When the Ca2NF(100) surface (Fd-3m) (Ca termination above NF, from the bulk band edges) is calculated with r2SCAN, the surface electron affinity is 0.71 eV.

When ordered Ge0.375Si0.625 (P-4m2) (under biaxial strain of +3.6% in the (110) plane, other dimensions fixed) is calculated with PET-OMat-S (machine-learned potential), the strain energy per atom is 28.61 meV per atom and the direction-averaged in-plane stress σ_ip (positive for tension) is 5.484 GPa.

We ran r2SCAN on GaPd9Zr2 (P4/mmm) and found that its mean Bader effective charge Q_B of Zr is 1.82 e, its mean Bader effective charge Q_B of Pd is -0.48 e and its mean Bader effective charge Q_B of Ga is 0.65 e.

When Sr2MgUO6 (P21/c) is calculated with r²SCAN+rVV10, the atomic volume is 13.6 A^3/atom.

When U2ScK3Se6 (C2/m) is calculated with r²SCAN+rVV10, the valence band edge splitting ΔE_v between spin channels is 2.10 eV and the conduction band edge splitting ΔE_c between spin channels is 0.32 eV.

We ran r2SCAN on AlFe5Mn2 (R-3m) and found that its theoretical density is 6.87 g/cm^3, its decomposition energy (negative if stable) is 148 meV per atom, its cohesive energy per atom is 4.13 eV per atom and its electronic DOS g(E_F) is 0.80 per eV per atom.

We ran r2SCAN on BaGeB2S6 (P1) and found that its bulk modulus is 48 GPa.

When Ag2W2O7 (P-1) is calculated with r2SCAN, the bulk modulus is 66 GPa.

We ran r2SCAN on TiNiKS3 (P21/m) and found that its energy above hull (E_hull) is 0.0 meV per atom, its cohesive energy per atom is 4.48 eV per atom and its theoretical density is 3.28 g/cm^3.

When Zn2MgY (P63/mmc) is calculated with r2SCAN, the atomic volume is 20.1 A^3/atom.

We ran r2SCAN on HfSeH2 (R3m) ((0001)-plane biaxial strain: -2.25%) and found that its softest optical mode frequency at q = 0 (negative if unstable) is 176.3 cm⁻¹.

We ran PBEsol on ordered Hf0.75Zr0.25C (Pmmm) and found that its bulk modulus is 250 GPa.